First-principles data

ordered MgTe0.75Se0.25 (P-4m2) was studied in derived from HSE06, and from the study of doping limits (r2SCAN+rVV10, against HSE06's band edges), where its doping-limit window width equals 3.07 eV.